Calculated properties

Q: What does evGW@r2SCAN give for SbN9 (R-3) (at 2 GPa)?
A: The calculated band gap is 4.87 eV.

Q: What does DFT (r2SCAN) give for La2Sc2O4SeS (Amm2)?
A: The energy of formation is -3.31 eV per atom.

Task: estimate the r2SCAN+DMFT at 600 K with a fixed double counting, paramagnetic result for NaY4Co5C5 (P42/m) (double counting: fixed, bands: r2scan, kelvin: 600).
Answer: paramagnet's gap by DMFT 0.0 eV, paramagnet's largest lasting local moment along one axis by DMFT 0.70 μB and largest instantaneous local moment along one axis by DMFT 1.51 μB

Q: What does PBEsol with spin–orbit coupling give for ZrIrSi (Pnma)?
A: The superconducting gap is 0.34 meV, the gap spread is 28 %, the London penetration depth is 91 nm, the coherence length is 110 nm, the Sommerfeld coefficient with phonon enhancement is 6.5 mJ/(K² mol of formula units) and the states of both spins at Fermi level is 0.59 per eV per atom.

Task: estimate the hybrid DFT (HSE06) result for YGe2TaO8 (I-4m2).
Answer: calculated least direct gap 5.65 eV, calculated band gap with spin-orbit coupling 5.34 eV and calculated least direct gap with spin-orbit coupling 5.56 eV

Task: estimate the DFT (r2SCAN) result for Na2SnSiO4(CO3) (P21/m).
Answer: electron density of states mass 0.61 m_e, effective density of conduction states at 300 K 1.2e+19 per cm³, distance to the next conduction band 1.13 eV, hole mass 44 m_e, hole density of states mass 23 m_e and effective density of valence states at 300 K 2.7e+21 per cm³

Q: What does DFT (r2SCAN) give for Zn2GaO2N (Cmc21)?
A: The largest Pockels coefficient is 1.18 pm/V, the largest n3r is 12.2 pm/V and the largest n3r over the permittivity along the field is 1.15 pm/V.

Task: estimate the hybrid DFT (HSE06) result for the (210) surface plane of Ca2NF (calcium nitride fluoride) (Fd-3m) (outermost layer Ca, subsurface Ca2N2F2, from the bulk band edges).
Answer: surface ionization energy 3.37 eV

Q: What does DFT (r2SCAN) give for YMg4Rh5 (P4/mmm)?
A: The bulk modulus is 123 GPa.

Q: What does hybrid DFT (HSE06) give for KNd2CuS4 (Cmcm) (remark: 4f levels left out)?
A: The calculated least direct gap is 1.89 eV.

Q: What does r2SCAN+rVV10 give for Mg(0001) (P63/mmc) on a RuAl(111) (Pm-3m) substrate, fit 2?
A: The work of separation is 3.34 J/m², the shortest distance across is 2.52 Å and the contact potential is -0.625 eV.

Q: What does r2SCAN with spin–orbit coupling give for ZrSn(PO4)2 (C2/m)?
A: The valence spin splitting is 0.00 meV, the valence spin splitting coefficient α is 0.00 eV Å, the conduction spin splitting is 0.00 meV and the conduction spin splitting coefficient α is 0.00 eV Å.